## non-crystalline (SiO2)0.817(P2O5)0.095(B2O3)0.089
r2SCAN+rVV10 results
remark: a learned potential made the glass; the cells have voids
vibrational contribution to the entropy at 300 K: 1.71 k_B per atom
zero-point vibrational energy (ZPVE): 109 meV atom⁻¹

## non-crystalline (SiO2)0.726(B2O3)0.159(P2O5)0.115
r2SCAN+rVV10 results
remark: a learned potential made the glass
vibrational contribution to the entropy at 300 K: 1.71 k_B per atom
zero-point vibrational energy (ZPVE): 111 meV atom⁻¹

## non-crystalline As19Sb22Se59 (at.%)
r2SCAN+rVV10 results
remark: a learned potential made the glass
vibrational contribution to the entropy at 300 K: 5.26 k_B per atom
zero-point vibrational energy (ZPVE): 23.6 meV atom⁻¹

## amorphous Sn71In20Ga9 oxide
r2SCAN+rVV10 results
remark: a learned potential made the glass
vibrational contribution to the entropy at 300 K: 2.39 k_B per atom
zero-point vibrational energy (ZPVE): 67.7 meV atom⁻¹

## non-crystalline As17Sb50Se33 (at.%)
r2SCAN+rVV10 results
remark: a learned potential made the glass
vibrational contribution to the entropy at 300 K: 5.39 k_B per atom
zero-point vibrational energy (ZPVE): 21.5 meV atom⁻¹

## non-crystalline (Nb2O5)0.369(Ta2O5)0.27(HfO2)0.361
r2SCAN+rVV10 results
remark: a learned potential made the glass
vibrational contribution to the entropy at 300 K: 2.43 k_B per atom
zero-point vibrational energy (ZPVE): 71.0 meV atom⁻¹

## non-crystalline (La2O3)0.361(ZrO2)0.544(GeO2)0.095
r2SCAN+rVV10 results
remark: a learned potential made the glass
vibrational contribution to the entropy at 300 K: 2.73 k_B per atom
zero-point vibrational energy (ZPVE): 58.9 meV atom⁻¹

## non-crystalline (SnO2)0.396(ZrO2)0.286(MgO)0.22(Ga2O3)0.099
r2SCAN+rVV10 results
remark: a learned potential made the glass
vibrational contribution to the entropy at 300 K: 2.29 k_B per atom
zero-point vibrational energy (ZPVE): 69.3 meV atom⁻¹

## non-crystalline Si46B15C11N28 (at.%, 2.865 g/cc)
r2SCAN+rVV10 results
remark: a learned potential made the glass
vibrational contribution to the entropy at 300 K: 1.35 k_B per atom
zero-point vibrational energy (ZPVE): 103 meV atom⁻¹

## non-crystalline (Al2O3)0.8(P2O5)0.2
r2SCAN+rVV10 results
remark: a learned potential made the glass
vibrational contribution to the entropy at 300 K: 1.64 k_B per atom
zero-point vibrational energy (ZPVE): 96.3 meV atom⁻¹

## amorphous Si86Ca14 oxynitride with 25% N
r2SCAN+rVV10 results
remark: a learned potential made the glass
vibrational contribution to the entropy at 300 K: 1.65 k_B per atom
zero-point vibrational energy (ZPVE): 102 meV atom⁻¹

## non-crystalline (Al2O3)0.515(SiO2)0.485
r2SCAN+rVV10 results
remark: a learned potential made the glass
vibrational contribution to the entropy at 300 K: 1.62 k_B per atom
zero-point vibrational energy (ZPVE): 95.7 meV atom⁻¹

## non-crystalline Ag13Ge16Te42Se29 (at.%)
r2SCAN+rVV10 results
remark: a learned potential made the glass
vibrational contribution to the entropy at 300 K: 5.59 k_B per atom
zero-point vibrational energy (ZPVE): 21.0 meV atom⁻¹

## amorphous Nb70Si22Ta8 oxide
r2SCAN+rVV10 results
remark: a learned potential made the glass; the cells have voids
vibrational contribution to the entropy at 300 K: 2.21 k_B per atom
zero-point vibrational energy (ZPVE): 78.3 meV atom⁻¹

## non-crystalline Ge45As6Se49 (at.%)
r2SCAN+rVV10 results
remark: a learned potential made the glass
vibrational contribution to the entropy at 300 K: 4.74 k_B per atom
zero-point vibrational energy (ZPVE): 27.3 meV atom⁻¹

## a-Fe60Co24P16 (at.%)
DFT-r2SCAN results
remark: a learned potential made the glass
vibrational contribution to the entropy at 300 K: 3.42 k_B per atom
zero-point vibrational energy (ZPVE): 39.5 meV atom⁻¹

## non-crystalline Ge25Sb45Te16Se14 (at.%)
r2SCAN+rVV10 results
remark: a learned potential made the glass
vibrational contribution to the entropy at 300 K: 5.39 k_B per atom
zero-point vibrational energy (ZPVE): 21.8 meV atom⁻¹

## amorphous Si70Ba20Y10 oxynitride with 16% N
r2SCAN+rVV10 results
remark: a learned potential made the glass
vibrational contribution to the entropy at 300 K: 2.06 k_B per atom
zero-point vibrational energy (ZPVE): 91.4 meV atom⁻¹

## non-crystalline (Al2O3)0.449(SiO2)0.406(ZrO2)0.145
r2SCAN+rVV10 results
remark: a learned potential made the glass
vibrational contribution to the entropy at 300 K: 1.68 k_B per atom
zero-point vibrational energy (ZPVE): 92.7 meV atom⁻¹

## amorphous As18Se82
r2SCAN+rVV10 results
remark: a learned potential made the glass
vibrational contribution to the entropy at 300 K: 5.27 k_B per atom
zero-point vibrational energy (ZPVE): 24.9 meV atom⁻¹

## non-crystalline (SnO2)0.734(Ga2O3)0.139(Al2O3)0.127
r2SCAN+rVV10 results
remark: a learned potential made the glass
vibrational contribution to the entropy at 300 K: 2.18 k_B per atom
zero-point vibrational energy (ZPVE): 73.5 meV atom⁻¹

## non-crystalline W60B40 (at.%)
DFT-r2SCAN results
remark: a learned potential made the glass
vibrational contribution to the entropy at 300 K: 3.05 k_B per atom
zero-point vibrational energy (ZPVE): 57.2 meV atom⁻¹

## non-crystalline (ZrO2)0.66(TiO2)0.34
r2SCAN+rVV10 results
remark: a learned potential made the glass
vibrational contribution to the entropy at 300 K: 2.16 k_B per atom
zero-point vibrational energy (ZPVE): 70.8 meV atom⁻¹

## non-crystalline (HfO2)0.93(Ta2O5)0.07
r2SCAN+rVV10 results
remark: a learned potential made the glass
vibrational contribution to the entropy at 300 K: 2.45 k_B per atom
zero-point vibrational energy (ZPVE): 68.2 meV atom⁻¹